Computed values

r²SCAN predicts that triclinic La12SnGe4S28 (space group P1) has a gap slope with pressure of -2.4 meV/GPa, a calculated gap slope with log volume of 0.15 eV and a hydrostatic bulk modulus of 61.8 GPa.

r²SCAN predicts that orthorhombic BaCaBeSb2 (space group Cmc21) ((100) in-plane biaxial strain of -0.8%) has a longest distance from Sb to its first shell of neighbours of 2.684 Å and a strain normal to the (100) plane of 0.544 %.

r²SCAN+rVV10 gives cubic CdSe (110) covered by NaBr (110), fit 3 a work of separation of 0.617 J/m², a shortest distance across of 2.78 Å and an interface dipole of -0.856 eV.

r²SCAN with HSE06 band edges gives H vacancy in K2HfH6 (space group P-62m) (site 3g at 0.69 0 0.5) a zero phonon line (hole capture at charge 0) of 2.81 eV, a relaxation energy (hole capture at charge 0) of 0.55 eV, a mean phonon energy (hole capture at charge 0) of 119 meV, a classical barrier to nonradiative capture (hole capture at charge 0) of 2.33 eV, an emission peak if radiative (hole capture at charge 0) of 2.26 eV and an emission width at 300 K (hole capture at charge 0) of 0.61 eV.

r²SCAN gives hexagonal LuCuO2 (space group P63/mmc) (600 K) a median free path (heat carriers) of 70 nm, a median speed (heat carriers) of 2.8 km/s and a median lifetime (heat carriers) of 21 ps.

HSE06 predicts that a (100)-oriented orthorhombic Sr2Ga2S5 surface (space group Pbca) (outermost layer a half layer of Sr2S2, subsurface Ga, S, S, Ga, S, Sr2S2, S, Ga, S, S, Ga, Sr2S2 and Ga, from the bulk band edges) has a surface electron affinity of 1.54 eV.

r²SCAN+rVV10 gives Cu (110) covered by PaN (110), fit 3 a work of separation of 2.82 J/m², a shortest distance across of 2.16 Å and a contact potential of -1.75 eV.

r²SCAN with HSE06 band edges predicts that a sulfur-for-phosphorus substitution (S_P) in trigonal CaIr2P2 (space group P3221) has a transition level above valence band (+1/-1) of 0.59 eV and a transition level below conduction band (+1/-1) of 0.13 eV.

r²SCAN gives hexagonal Mg2RuAl3 (space group P63/mmc) a quadrupole coupling size (Ru) of 15.7 MHz, a highest NQR line (Ru) of 4.72 MHz, a field gradient Vzz (Al) of 2.82 ×10²¹ V/m², a field gradient's asymmetry (Al) of 0.57, a quadrupole coupling size (Al) of 10.0 MHz and a highest NQR line (Al) of 2.84 MHz.

r²SCAN predicts that cubic Pt3Rh (space group Pm-3m) (P = 2 GPa) has a lowest optical phonon at the zone centre (negative if imaginary) of 128.5 cm⁻¹.

PBEsol predicts that orthorhombic Ti3VCN (space group Amm2) has a density of 5.125 g/cm³, a mean distance to the nearest neighbour of 2.026 Å, a lattice constant a of 3.005 Å, a lattice constant b of 6.998 Å, a lattice constant c of 6.796 Å and a mean distance from the V site to its 3 nearest neighbours of 1.996 Å.

r²SCAN predicts that orthorhombic Ca2BiO4 (space group Pbam) has a shear modulus of 55.3 GPa, a Young's modulus of 142 GPa, a Poisson ratio of 0.29, a density of 5.86 g/cm³, a hydrostatic bulk modulus of 110 GPa and a universal anisotropy index of 0.39.

r²SCAN gives tetragonal Ni5Zn4 (space group I4/mmm) a shear modulus of 65.6 GPa, a Young's modulus of 173 GPa, a Poisson ratio of 0.32, a density of 8.82 g/cm³, a hydrostatic bulk modulus of 161 GPa and a universal anisotropy index of 1.7.

HSE06 predicts that Ce on Al's site in amorphous HfAl2O5 (mean over sites) (remark: this method failed its lab check; a learned potential made the glass) has a transition level above valence band (+1/0) of 2.94 eV and a transition level below conduction band (+1/0) of 2.79 eV.

r²SCAN with spin–orbit coupling predicts that holes in the valence band of trigonal Ba3Bi2TeO9 (space group P-3c1) has a Seebeck coefficient at 900 K (doping 1e+18 per cm³) of 732 μV/K, a Seebeck coefficient at 900 K (doping 1e+19 per cm³) of 534 μV/K, a Seebeck coefficient at 900 K (doping 1e+20 per cm³) of 335 μV/K and a Seebeck coefficient at 900 K (doping 1e+21 per cm³) of 137 μV/K.

rev-vdW-DF2 predicts that orthorhombic PdIn (space group Pnma) has a volume of 18.6 Å³ per atom.

r²SCAN+rVV10 gives amorphous Sn70Zn30 oxide (remark: a learned potential made the glass) a Cahill-Pohl minimum thermal conductivity at 300 K of 0.99 W/(m K), a Cahill-Pohl minimum thermal conductivity at high temperature of 1.1 W/(m K), a longitudinal speed of sound of 5.38 km/s and a transverse speed of sound of 2.77 km/s.

r²SCAN+rVV10 with HSE06 band edges gives a film of SrNbO3 (010) on Si (100) (remark: this method failed a lab check: a barrier's change between two metals on one substrate) an electron barrier of 0.65 eV and a hole barrier of 0.47 eV.

r²SCAN with HSE06 band edges gives Li on BP(001) (remark: this method failed a lab check: a barrier's change between two contacts on one III–V crystal; this method failed a lab check: a barrier's change between two nitrides or other such compounds on Si or Ge) an electron barrier of 0.718 eV and a hole barrier of 1.23 eV.

r²SCAN+rVV10 predicts that C6H6CaCl2N2O (space group Pc) has an exfoliation energy of 30.0 meV/Å², an exfoliation energy of 48 meV/atom, a layer ionisation energy of 5.83 eV and a layer electron affinity of 2.59 eV.

r²SCAN gives orthorhombic CaScAsO (space group Pmma) a calculated band gap of 0.10 eV.

r²SCAN+rVV10 predicts that orthorhombic BaSrCdAsP (space group Cmc21) has an energy above hull of 4 meV/atom, a cohesive energy of 3.57 eV/atom and a density of 5.07 g/cm³.

HSE06 predicts that an oxygen-for-nitrogen substitution complexed with a germanium-for-silicon substitution (O_N–Ge_Si) in beta-silicon nitride (remark: the host may rearrange around Ge_Si–O_N(-3); some electrons of Ge_Si–O_N(-3) may be the host's own; the host may rearrange around O_N(-3); some electrons of O_N(-3) may be the host's own) has a binding energy (positive if they attract) (Fermi level at the conduction band's bottom) of -0.96 eV.

r²SCAN predicts that MoPtAl2 (space group P4/mmm) has a lowest optical phonon at the zone centre (negative if imaginary) of 113.1 cm⁻¹.

r²SCAN predicts that the Au/W interface has an interface energy of 1.27 J/m² and a work of separation of 3.15 J/m².

r²SCAN with HSE06 band edges predicts that the magnesium vacancy (V_Mg) in tetragonal Mg2ZnN2 (space group I4/mmm) has a transition level above valence band (+4/+3) of 0.25 eV, a transition level below conduction band (+4/+3) of 1.08 eV, a transition level above valence band (+3/+2) of 0.33 eV, a transition level below conduction band (+3/+2) of 1.00 eV, a transition level above valence band (+2/+1) of 0.44 eV and a transition level below conduction band (+2/+1) of 0.89 eV.

MACE-MPA-0 (machine-learned potential) predicts that Ba2MgGa7 (space group P-4m2) has a bulk modulus of 42 GPa.

r²SCAN+rVV10 with HSE06 band edges predicts that a radium self-interstitial (Ra_i) in trigonal Ra2SrSe3 (space group P-3m1) has a transition level above valence band (+2/+1) of 2.60 eV, a transition level below conduction band (+2/+1) of 0.36 eV, a transition level above valence band (+1/0) of 2.71 eV and a transition level below conduction band (+1/0) of 0.25 eV.

r²SCAN+rVV10 gives monoclinic V2MoS6 (space group C2/m) a magnetic moment of 0.00 μB per atom.

r²SCAN+rVV10 predicts that triclinic C10H13CuN3O6 (space group P-1) has a field gradient Vzz (Cu) of -10.5 ×10²¹ V/m², a field gradient's asymmetry (Cu) of 0.03, a quadrupole coupling size (Cu) of 55.7 MHz and a highest NQR line (Cu) of 27.8 MHz.

r²SCAN gives trigonal SrBiTaO6 (space group P-31c) a distance to the next valence band of 0.00 eV.

r²SCAN predicts that monoclinic ZnGaAl4 (space group P21/m) (remark: metallic, and in good metals electrons carry most of the heat) has a bulk over shear modulus of 2.99, a longitudinal sound speed of 5.40 km/s, a transverse sound speed of 2.60 km/s, a mean sound speed of 2.92 km/s, a Debye temperature of 346 K and a minimum lattice thermal conductivity of 0.93 W/(m K).